Task: estimate the r²SCAN, harmonic result for SrZn2As2 (P-3m1) (element: Sr).
Answer: r2SCAN-calculated lowest optical vibrational frequency at Γ (minus sign for imaginary modes) 66 cm-1, highest zone-centre mode frequency from r²SCAN, neglecting LO–TO splitting 193 cm-1, softest cell-doubling zone-boundary phonon in r2SCAN (imaginary frequencies given as negative) 37 cm-1, r²SCAN minimum phonon frequency (negative if imaginary, otherwise set to 0) 0 cm-1, maximum phonon energy ħω_max (r²SCAN) 228 cm-1 and average phonon frequency (r2SCAN) 138 cm-1

Q: What does r²SCAN, harmonic give for RuSb2Te (P21/c) (element: Sb)?
A: The r2SCAN-calculated lowest optical vibrational frequency at Γ (minus sign for imaginary modes) is 58 cm-1, the highest zone-centre mode frequency from r²SCAN, neglecting LO–TO splitting is 248 cm-1, the softest cell-doubling zone-boundary phonon in r2SCAN (imaginary frequencies given as negative) is 44 cm-1, the r²SCAN minimum phonon frequency (negative if imaginary, otherwise set to 0) is 0 cm-1, the maximum phonon energy ħω_max (r²SCAN) is 258 cm-1 and the average phonon frequency (r2SCAN) is 154 cm-1.

Q: What does r²SCAN, harmonic give for ZrP2O6 (R-3, rhombohedral)?
A: The r2SCAN-calculated lowest optical vibrational frequency at Γ (minus sign for imaginary modes) is 74 cm-1, the highest zone-centre mode frequency from r²SCAN, neglecting LO–TO splitting is 1144 cm-1, the softest cell-doubling zone-boundary phonon in r2SCAN (imaginary frequencies given as negative) is 67 cm-1, the r²SCAN minimum phonon frequency (negative if imaginary, otherwise set to 0) is 0 cm-1, the maximum phonon energy ħω_max (r²SCAN) is 1250 cm-1 and the average phonon frequency (r2SCAN) is 483 cm-1.

Q: What does r²SCAN+rVV10, harmonic give for Pb2Bi2HgTe5 (P-3m1, trigonal)?
A: The r2SCAN-calculated lowest optical vibrational frequency at Γ (minus sign for imaginary modes) is 23 cm-1, the highest zone-centre mode frequency from r²SCAN, neglecting LO–TO splitting is 138 cm-1, the softest cell-doubling zone-boundary phonon in r2SCAN (imaginary frequencies given as negative) is 9 cm-1, the r²SCAN minimum phonon frequency (negative if imaginary, otherwise set to 0) is 0 cm-1, the maximum phonon energy ħω_max (r²SCAN) is 140 cm-1 and the average phonon frequency (r2SCAN) is 71 cm-1.